{"formula": "Ag2Ni3(HPO4)(PO4)2", "sg": "Ima2", "xc": "r²SCAN+U", "electron mass (along c) [m_e]": 0.52, "electron mass (along b) [m_e]": 0.52, "electron mass (along a) [m_e]": 0.60}
{"formula": "glassy Ge23Te39Se38 (at.%)", "xc": "r²SCAN with HSE06's shift", "remark": "a learned potential made the glass", "refractive index at 1550 nm": 3.125}
{"formula": "Y2Cu4Ga3Ge", "sg": "P-4m2", "xc": "r²SCAN", "mean Bader basin volume (Y) [Å³]": 15.9, "mean Bader basin volume (Cu) [Å³]": 16.1, "mean Bader basin volume (Ga) [Å³]": 17.5, "mean Bader basin volume (Ge) [Å³]": 19.3}
{"formula": "BaRh3B2", "sg": "P6/mmm", "xc": "HSE", "density of states within about 0.2 eV of the Fermi level [states/eV per atom]": 0.235, "shear modulus (Hill average) [GPa]": 106.4, "Young's modulus (Hill average) [GPa]": 269.7, "elastic constant C11 [GPa]": 343.0, "elastic constant C12 [GPa]": 131.1, "elastic constant C13 [GPa]": 91.18}
{"formula": "HfRuRhZn", "sg": "Pmmm", "xc": "r²SCAN", "permittivity at 633 nm (ε1)": 13, "permittivity at 633 nm (ε2)": 14}
{"formula": "C4H12Cl2CoN20", "sg": "P4nc", "xc": "GGA-PBEsol", "largest spin moment on one atom [μB]": 0.832}
{"formula": "C3H10Cl2N2O4", "sg": "P-1", "xc": "HSE06+D3(BJ)", "formation energy [eV per atom]": -0.2}
{"formula": "NbMo3Ga2C2", "sg": "P3m1", "xc": "r²SCAN", "absorption of a small sphere in water (400 to 700 nm) [μm²/μm³]": 12, "absorption of a small sphere in water (700 to 1350 nm) [μm²/μm³]": 4.8}
{"formula": "NaMg3Al6Si6O18(BO3)3(OH)4", "sg": "R3m", "xc": "r²SCAN", "rms displacement along one axis at 298 K (O) [Å]": 0.075}
{"formula": "La2Pt4Ge3As", "sg": "P-4m2", "xc": "r²SCAN", "unscreened plasma energy of free electrons [eV]": 4.24, "least unscreened plasma energy over polarisations [eV]": 2.37, "lowest plasmon [eV]": 15.43, "plasmonic quality −ε1/ε2 at 633 nm": 0.01, "sunlight absorbed by an opaque piece [%]": 44, "daylight through a 10 nm film [%]": 32}
{"formula": "BaDy2PdO5", "sg": "P4/mbm", "case": "vacancy on the palladium sublattice (V_Pd)", "xc": "r²SCAN with HSE06 band edges", "remark": "further charges may be stable", "unpaired electrons (charge +2)": 0.00, "unpaired electrons (charge 0)": 0.00, "unpaired electrons (charge -1)": 1, "unpaired electrons (charge -2)": 0.00}
{"formula": "ZnBeS2", "sg": "I-42d", "xc": "r²SCAN", "static dielectric constant": 8}